DFT results

Formula & Space group & Theory & Result \\
\hline
Ba3In3Al & C2/m & r2SCAN & plasma energy 2.38 eV; root-mean-square Fermi velocity 3.98 ×10⁵ m/s; ρ$_{0}$ × λ 36.1 ×10⁻¹⁶ Ω m²; ħω_p,min 1.09 eV; highest plasma frequency ω$_{p}$ in any direction 3.62 eV; figure of merit ρλ along the optimal transport axis 16.0 ×10⁻¹⁶ Ω m² \\
intermetallic Ag$_{3}$Au$_{6}$Al & P2$_{1}$/m & r2SCAN & plasma energy 6.59 eV; root-mean-square Fermi velocity 10.3 ×10⁵ m/s; ρ$_{0}$ × λ 12.2 ×10⁻¹⁶ Ω m²; ħω_p,min 6.09 eV; highest plasma frequency ω$_{p}$ in any direction 7.05 eV; figure of merit ρλ along the optimal transport axis 10.6 ×10⁻¹⁶ Ω m² \\
BaSrMgNbO$_{6}$ & F$\bar{4}$3m & r2SCAN & plasma energy 1.80 eV; root-mean-square Fermi velocity 2.09 ×10⁵ m/s; ρ$_{0}$ × λ 32.7 ×10⁻¹⁶ Ω m²; transport spin polarisation -100 % \\
Ba$_{2}$Sr$_{3}$Al$_{5}$Ge (barium strontium aluminum germanide) & P$\bar{6}$m2 & r2SCAN & plasma energy 2.13 eV; root-mean-square Fermi velocity 4.43 ×10⁵ m/s; ρ$_{0}$ × λ 51.1 ×10⁻¹⁶ Ω m²; ħω_p,min 1.54 eV; highest plasma frequency ω$_{p}$ in any direction 2.36 eV; figure of merit ρλ along the optimal transport axis 41.0 ×10⁻¹⁶ Ω m² \\